| Formula | Symmetry | Functional | Result |
|---|---|---|---|
| KCN | R3m, #160 | BEEF-vdW | unit cell volume (hexagonal axes, 9 atoms) 189.8 Å³ |
| ZnCd₂S₂Se | Imm2, #44 | GGA-PBEsol | cell volume 285.7 Å³; number of atoms in the cell 12; volume per atom 23.81 Å³ |
| 2H-WSe2 | P63/mmc | r²SCAN+rVV10 | unit cell volume (Z = 2) 124.0 Å³ |
| HgCu₂SiSeTe₃ | Cm, #8 | BEEF-vdW | volume of the conventional unit cell 451.1 Å³; number of formula units Z 2; volume per atom 28.19 Å³ |
| Pb₂OF₂ | P4₂/nmc, #137 | r²SCAN+rVV10 | conventional cell volume (Z = 4) 372.6 Å³; volume per atom 18.63 Å³ |
| MgGeN₂ | P3m1, #156 | GGA-PBE | unit cell volume 49.25 Å³; number of formula units Z 1 |
| ikunolite (Bi₄S₃) | - | rev-vdW-DF2 | unit cell volume (hexagonal axes) 596.4 Å³; number of atoms in the cell 21 |
| ZrZnLa₂O₆ | P2₁/c, #14 | r²SCAN | unit cell volume (Z = 2) 267.6 Å³; volume per atom 13.38 Å³ |
| Cd₃ZnMg₂Se₃Te₃ | Cm, #8 | r²SCAN | cell volume V (Z = 2) 722.1 Å³ |
| Al₂PAs | P4̄m2, #115 | PET-MAD-S 1.6 (machine-learned potential) | volume of the conventional unit cell (4 atoms) 86.81 Å³ |
| Cu₃Ag₂ | I4/mmm, #139 | r²SCAN | conventional cell volume 138.5 Å³; number of atoms in the cell 10 |
| KCs₅H₄F₂ | C2/m, #12 | r²SCAN | unit cell volume 690.6 Å³; number of formula units Z 2 |